DFT results

* Fe2PtCu (space group Pmmn): r2SCAN average Bader volume per Fe atom 10.7 Å3, average Bader volume per Pt atom 18.7 Å3, average Bader volume per Cu atom 11.3 Å3
* PuNi₂Si₂ (space group I4/mmm): r2SCAN average Bader volume per Pu atom 19.1 Å3, average Bader volume per Ni atom 13.3 Å3, average Bader volume per Si atom 14.6 Å3
* UNiB4 (space group I4/mmm): r2SCAN average Bader volume per U atom 17.5 Å3, average Bader volume per Ni atom 10.5 Å3, average Bader volume per B atom 8.0 Å3
* Rh2ZrSn (space group I4/mmm): r2SCAN average Bader volume per Rh atom 18.7 Å3, average Bader volume per Zr atom 12.8 Å3, average Bader volume per Sn atom 17.5 Å3
* Pd4PtCu3 (space group Pmma): r2SCAN average Bader volume per Pd atom 15.1 Å3, average Bader volume per Pt atom 16.7 Å3, average Bader volume per Cu atom 11.2 Å3
* La₂Cu₂In₃ (space group C2/m): r2SCAN average Bader volume per La atom 24.8 Å3, average Bader volume per Cu atom 19.3 Å3, average Bader volume per In atom 26.0 Å3
* CaMg₂Au₄Ga (space group R3̄m): r2SCAN average Bader volume per Ca atom 13.7 Å3, average Bader volume per Mg atom 6.2 Å3, average Bader volume per Au atom 28.9 Å3, average Bader volume per Ga atom 13.8 Å3
* Ag₄NiF₇ (space group P1̄): r2SCAN+U average Bader volume per Ag atom 17.1 Å3, average Bader volume per Ni atom 8.2 Å3, average Bader volume per F atom 12.0 Å3
* ordered RhSn₀.₅Si₀.₅ (space group P2₁/c): r2SCAN average Bader volume per Rh atom 17.7 Å3, average Bader volume per Sn atom 17.8 Å3, average Bader volume per Si atom 11.0 Å3
* LiPbNpO₅ (space group C2/c): r2SCAN average Bader volume per Li atom 3.3 Å3, average Bader volume per Pb atom 23.7 Å3, average Bader volume per Np atom 13.2 Å3, average Bader volume per O atom 16.5 Å3
* Ca2ScIrO6 (space group P21/c): r2SCAN average Bader volume per Ca atom 11.5 Å3, average Bader volume per Sc atom 8.1 Å3, average Bader volume per Ir atom 11.1 Å3, average Bader volume per O atom 12.8 Å3
* ErAgGe (space group P6̄2m): r2SCAN average Bader volume per Er atom 16.4 Å3, average Bader volume per Ag atom 20.6 Å3, average Bader volume per Ge atom 23.2 Å3
* CuGa (space group C2/m): r2SCAN average Bader volume per Cu atom 13.2 Å3, average Bader volume per Ga atom 14.8 Å3
* CsTlSiF₆ (space group P312): r2SCAN average Bader volume per Cs atom 39.3 Å3, average Bader volume per Tl atom 32.5 Å3, average Bader volume per Si atom 2.3 Å3, average Bader volume per F atom 16.2 Å3
* Mn₂CrTiTe₆ (space group R3): r2SCAN+rVV10 average Bader volume per Mn atom 12.9 Å3, average Bader volume per Cr atom 12.6 Å3, average Bader volume per Ti atom 11.4 Å3, average Bader volume per Te atom 35.0 Å3
* Ag2MoO4 (space group Cm): r2SCAN average Bader volume per Ag atom 18.6 Å3, average Bader volume per Mo atom 9.8 Å3, average Bader volume per O atom 13.2 Å3